With r2SCAN, we obtain for Au [No. 225] a CIELAB lightness of 80, a CIELAB a* (+ red, − green) of 22, a CIELAB b* of 16 and a C* of 27. Calculations on ZrTi5Ru6 [Immm] with r2SCAN yield a CIELAB lightness of 81, a CIELAB a* (+ red, − green) of 1, a CIELAB b* of -2 and a C* of 2. Calculations on Bi3Y6As2Te [No. 12] with r2SCAN+rVV10 yield a CIELAB lightness of 66, a CIELAB a* (+ red, − green) of 4, a CIELAB b* of -4 and a C* of 5. Calculations on Y5In2Ga [Pbam] with r2SCAN yield a CIELAB lightness of 76, a CIELAB a* (+ red, − green) of 4, a CIELAB b* of 6 and a C* of 7. Calculations on PdRhLaSbAs [No. 129] with r2SCAN yield a CIELAB lightness of 70, a CIELAB a* (+ red, − green) of -2, a CIELAB b* of 3 and a C* of 4. With r2SCAN, we obtain for LaCa2SrS4 [No. 10] a CIELAB lightness of 33, a CIELAB a* (+ red, − green) of 0.00, a CIELAB b* of -12 and a C* of 12. With r2SCAN, we obtain for In4Zn2Ba3 [No. 12] a CIELAB lightness of 80, a CIELAB a* (+ red, − green) of 1, a CIELAB b* of 6 and a C* of 6. Calculations on Pd6HoNaO8 [No. 200] with r2SCAN yield a CIELAB lightness of 64, a CIELAB a* (+ red, − green) of 12, a CIELAB b* of 0.00 and a C* of 12. With r2SCAN, we obtain for Ga2PtSc [No. 63] a CIELAB lightness of 77, a CIELAB a* (+ red, − green) of 2, a CIELAB b* of 2 and a C* of 3. Calculations on CuInTiSe3 [Cmcm] with r2SCAN yield a CIELAB lightness of 71, a CIELAB a* (+ red, − green) of 0.00, a CIELAB b* of 8 and a C* of 8. With r2SCAN, we obtain for Zr4SiTe2 [I4/mcm] a CIELAB lightness of 74, a CIELAB a* (+ red, − green) of 1, a CIELAB b* of 7 and a C* of 7. Calculations on Be8Re3Ta [No. 156] with r2SCAN yield a CIELAB lightness of 77, a CIELAB a* (+ red, − green) of 2, a CIELAB b* of 0.00 and a C* of 2.